Calculated properties

Compound, Space group, Functional, Result
Eu2Si5N8, No. 31, r2SCAN, switching barrier upper bound 287 meV/atom; ideal switching field upper bound 116 MV/cm; non-polar reference's energy above the crystal 287 meV/atom
Lu4Zr3O12, No. 1, r2SCAN, switching barrier upper bound 103 meV/atom; polar well depth upper bound 103 meV/atom; ideal switching field upper bound 54.9 MV/cm; non-polar reference's energy above the crystal 103 meV/atom